Calculated properties

CoSiF6·6H2O in P-1, No. 2 | r2SCAN+U+rVV10 shifted to the HSE06 gap | 589 nm refractive index along an indicatrix axis inclined at 42° to b 1.42 | refractive index (589 nm, 32° from c) 1.43 | 589 nm refractive index along an indicatrix axis inclined at 57° to b 1.44
BaNiUS4 in P-1, No. 2 | r2SCAN shifted to the HSE06 gap | refractive index at 589 nm in a direction 17° from the a axis 2.96 | 589 nm refractive index along an indicatrix axis inclined at 43° to b 3.19 | refractive index (589 nm, 41° from c) 3.05
C2H6N6O2 in Cc | r2SCAN+rVV10 shifted to the HSE06 gap | refractive index at 589 nm in a direction 31° from the a axis 1.48 | n (E ∥ b, λ = 589 nm) 1.94 | refractive index (589 nm, 34° from c) 2.05
C5H3AgN6 in P21/c | r2SCAN+rVV10 shifted to the HSE06 gap | refractive index at 589 nm in a direction 9° from the a axis 1.71 | n (E ∥ b, λ = 589 nm) 2.17 | refractive index approximately perpendicular to (001) at a wavelength of 589 nm 2.32
KSc(SeO3)2 in Pnma, No. 62 | r2SCAN shifted to the HSE06 gap | index of refraction along a at a wavelength of 589 nm 1.77 | n (E ∥ b, λ = 589 nm) 1.90 | refractive index n_c at 589 nm 1.85
TiC5H5Cl3 in P21/m, No. 11 | r2SCAN+rVV10 shifted to the HSE06 gap | refractive index (589 nm, 41° from c) 1.92 | n (E ∥ b, λ = 589 nm) 1.92 | refractive index at 589 nm in a direction 13° from the a axis 1.94
CaSb2O4 in P42/mbc, No. 135 | r2SCAN shifted to the HSE06 gap | refractive index at 589 nm (E ⊥ c) 1.98 | refractive index n_c at 589 nm 2.07
Ba2InO3I in P4/nmm | r2SCAN shifted to the HSE06 gap+SOC | refractive index at 589 nm (E ⊥ c) 2.09 | refractive index n_c at 589 nm 2.14
FrCuF4 in P4/mbm, No. 127 | r2SCAN shifted to the HSE06 gap | refractive index at 589 nm (E ⊥ c) 1.90 | refractive index n_c at 589 nm 1.76
C6H15N3O7 in C2/c, No. 15 | r2SCAN+rVV10 shifted to the HSE06 gap | refractive index at 589 nm in a direction 23° from the a axis 1.50 | refractive index (589 nm, 46° from c) 1.63 | n (E ∥ b, λ = 589 nm) 1.66
SrCaRu2O8 in P-3m1 | r2SCAN shifted to the HSE06 gap | refractive index at 589 nm (E ⊥ c) 2.12 | refractive index n_c at 589 nm 2.04
SrTiV2O8 in P-3m1, No. 164 | r2SCAN shifted to the HSE06 gap | refractive index at 589 nm (E ⊥ c) 2.13 | refractive index n_c at 589 nm 2.18
Ba2CuWO6 in I4/mmm, No. 139 | r2SCAN shifted to the HSE06 gap | refractive index at 589 nm (E ⊥ c) 2.27 | refractive index n_c at 589 nm 2.06
RbGeI3 (rubidium germanium triiodide) in Pnma, No. 62 | r2SCAN+rVV10 shifted to the HSE06 gap | index of refraction along a at a wavelength of 589 nm 2.55 | n (E ∥ b, λ = 589 nm) 2.67 | refractive index n_c at 589 nm 2.51
SrMgSi in Pnma, No. 62 | r2SCAN shifted to the HSE06 gap | index of refraction along a at a wavelength of 589 nm 4.26 | n (E ∥ b, λ = 589 nm) 4.29 | refractive index n_c at 589 nm 4.65
Ba3ZnMo2O9 in C2 | r2SCAN+U shifted to the HSE06 gap | refractive index (589 nm, 22° from c) 1.54 | n (E ∥ b, λ = 589 nm) 2.23 | refractive index at 589 nm in a direction 21° from the a axis 2.56
ReSi2O3(PO4)3 in P-1 | r2SCAN shifted to the HSE06 gap | refractive index (589 nm, 15° from c) 1.70 | refractive index at 589 nm in a direction 23° from the a axis 1.73 | 589 nm refractive index along an indicatrix axis inclined at 9° to b 1.76
Fe3Pu(BO3)4 in C2, No. 5 | r2SCAN+U shifted to the HSE06 gap | refractive index at 589 nm in a direction 3° from the a axis 1.97 | n (E ∥ b, λ = 589 nm) 2.14 | refractive index approximately perpendicular to (001) at a wavelength of 589 nm 2.14
C22H18CuLu2N2O18 in P-1, No. 2 | r2SCAN+rVV10 shifted to the HSE06 gap | refractive index (589 nm, 36° from c) 1.60 | 589 nm refractive index along an indicatrix axis inclined at 24° to b 1.74 | refractive index at 589 nm in a direction 54° from the a axis 1.79
RbTlWCl6 in P-31c, No. 163 | r2SCAN+U+rVV10 shifted to the HSE06 gap | refractive index at 589 nm (E ⊥ c) 2.04 | refractive index n_c at 589 nm 2.02
Na2Pa2O5Cl2 in I4/mmm | r2SCAN shifted to the HSE06 gap | refractive index at 589 nm (E ⊥ c) 1.85 | refractive index n_c at 589 nm 1.83
C8H10K2N2Zn in C2/c, No. 15 | r2SCAN+rVV10 shifted to the HSE06 gap | n (E ∥ b, λ = 589 nm) 1.62 | refractive index approximately perpendicular to (001) at a wavelength of 589 nm 1.64 | refractive index at 589 nm in a direction 8° from the a axis 1.67
CsOsHCl6 in P-1, No. 2 | r2SCAN+rVV10 shifted to the HSE06 gap | refractive index at 589 nm in a direction 35° from the a axis 1.99 | 589 nm refractive index along an indicatrix axis inclined at 47° to b 2.15 | refractive index (589 nm, 37° from c) 2.17
Li2FeO3 in C2, No. 5 | r2SCAN+U shifted to the HSE06 gap | refractive index (589 nm, 4° from c) 2.96 | n (E ∥ b, λ = 589 nm) 2.98 | principal refractive index at 589 nm (axis close to the bc-plane normal) 3.02